Computed values

Within r2SCAN+rVV10 with HSE06 band edges, an O-on-N antisite defect (ON) in CdCON₂H₄Cl₂ (P1̄, triclinic) (2i site at (0.23, 0.84, 0.42), in equilibrium with the host's decomposition products) is found to have a defect formation energy of the +1 charge state for EF at the valence band edge of -1.50 eV, a defect formation energy of the 0 charge state for EF at the valence band edge of 2.28 eV and a defect formation energy of the -1 charge state for EF at the valence band edge of 6.64 eV.
Within r2SCAN with HSE06 band edges, P substituting for Si (PSi) in garnet-type Ca₃In₂Si₃O₁₂ (under the most favorable growth conditions for the defect) (remark: further charges may be stable) is found to have a defect formation energy of the +1 charge state for EF at the valence band edge of -3.08 eV and a defect formation energy of the -1 charge state for EF at the valence band edge of 7.87 eV.
Zn vacancy in ZrCuSiAs-type LaZnAsO (P4/nmm) (in the growth that favours it most) was studied in r2SCAN with HSE06 band edges, where its defect formation energy of the 0 charge state for EF at the valence band edge equals 1.39 eV, its defect formation energy of the -1 charge state for EF at the valence band edge equals 1.41 eV and its defect formation energy of the -2 charge state for EF at the valence band edge equals 1.47 eV.
Within r2SCAN with HSE06 band edges, O on F's site in SrCaF4 (R-3m) (site 6c at 0 0 0.38, in the growth that favours it most) is found to have a defect formation energy of the +2 charge state for EF at the valence band edge of -1.09 eV, a defect formation energy of the +1 charge state for EF at the valence band edge of -0.35 eV, a defect formation energy of the 0 charge state for EF at the valence band edge of 1.68 eV and a defect formation energy of the -1 charge state for EF at the valence band edge of 5.73 eV.